Computed values

crystal; symmetry; functional; result
WO2; P63/mmc; optB88-vdW; "volume of the conventional unit cell 68.65 Å³; number of atoms in the cell 6"
WRePt; Ama2; DFT (r2SCAN); "volume of the conventional unit cell 181.9 Å³; number of atoms in the cell 12; volume per atom 15.16 Å³"
PtPdCo6Si4; Pm; PET-OMat-S (machine-learned potential); "volume of the conventional unit cell (12 atoms) 140.7 Å³; volume per atom 11.73 Å³"
Al4BPAs4; Imm2; DFT-PBEsol; "volume of the conventional unit cell 408.4 Å³; number of atoms in the cell 20"